Task: estimate the PBEsol result for Cs₅NaH₄F₂ in Cmmm (remark: doubtful: the cell and its end members may not have kept one structure).
Answer: ΔH_mix relative to Cs₃H₂F (I4/mmm) and Na₃H₂F (I4/mmm) 47.05 meV/atom

Task: estimate the r2SCAN result for LiAgGa₂Se₄ in I4̄.
Answer: Pugh ratio (K/G) 2.48, longitudinal sound velocity vL 3.85 km/s, shear sound velocity 1.97 km/s, Debye-averaged speed of sound 2.21 km/s, TD 227 K and lower limit of lattice thermal conductivity 0.52 W m⁻¹ K⁻¹

Task: estimate the r2SCAN result for Ba5(AsO4)3F in P63/m.
Answer: density ρ 5.01 g/cc, ΔE vs. competing phases -1 meV/atom and cohesive energy per atom 5.20 eV atom⁻¹

Task: estimate the HSE06 result for V₂P₄S₁₃ in P1̄.
Answer: clamped-ion dielectric permittivity ε(∞) 4.94, real part of the refractive index 2.22, refractive index anisotropy (Δn) 0.457, below-gap reflectance 0.144 and electronic dipole polarizability 60.0 Å³ per formula unit

Q: What does r²SCAN with HSE06's shift give for germanium-silicon-tellurium glass (22 at.% Ge, 25 at.% Si and 53 at.% Te) (remark: a learned potential made the glass)?
A: The n(1550 nm) is 3.524.

Task: estimate the r2SCAN result for an In atom occupying an Y lattice site (site 1 of 2) in cubic Y₂O₃ in Ia3̄ (substituted fraction x = 1/16).
Answer: calculated largest gap near EF 4.148 eV and calculated electronic gap between occupied and empty levels 4.148 eV
Experimentally, undoped Y2O3 (Ia-3) has a band gap of 5.6 eV (approximate).

Q: What does r2SCAN give for LiTl₂AlF₆ in Fm3̄m?
A: The n(Tl 6s) per atom summed over filled states is 1.8, the occupied Tl 6s band center relative to the valence band maximum is -1.66 eV, the n(Tl 6p) per atom summed over filled states is 0.4, the occupied Tl 6p band center relative to the valence band maximum is -3.69 eV, the n(Al 3p) per atom summed over filled states is 0.6 and the occupied Al 3p band center relative to the valence band maximum is -4.83 eV.

Task: estimate the r2SCAN result for ScMgPtZn in F4̄3m.
Answer: shear modulus of elasticity 44.5 GPa, Young's modulus 117 GPa, Poisson's ratio 0.32, density ρ 8.08 g/cc, B 106 GPa and universal anisotropy index A^U 1.6

Task: estimate the r2SCAN result for the (111) CeSn₃ surface in Pm3̄m (top layer CeSn₃, then CeSn₃).
Answer: surface energy 0.6 J m⁻²

Task: estimate the r2SCAN result for Y₄PtTeS₂ in P2/m.
Answer: mean atomic volume 24 Å³ per atom

Task: estimate the rVV10 result for YNbIr₂Sb₂ in Pmn2₁.
Answer: calculated Eg (direct) 1.038 eV

Task: estimate the r²SCAN shifted to the HSE06 gap result for Ba₂Mg₁₂Si₇ in P3̄.
Answer: ordinary index no at 589 nm (E ⊥ c) 5.14 and c-axis refractive index at 589 nm 5.41